crystal	space group	functional	result
Sn2In3Co2Zr4	Pbam	r²SCAN	unit cell volume (Z = 2) 445.9 Å³; volume per atom 20.27 Å³
h-BN	P63/mmc	LDA	unit cell volume 35.13 Å³; number of atoms in the cell 4